DFT results

tetragonal AgHgPd₂ in P4/mmm / DFT (r2SCAN) / unit cell volume (4 atoms) 67.04 Å³ / volume per atom 16.76 Å³
tetragonal Cs₂NaNbSe₄ in I4̄2m / hybrid DFT (HSE06) / volume of the unit cell (Z = 2) 578.6 Å³ / volume per atom 36.16 Å³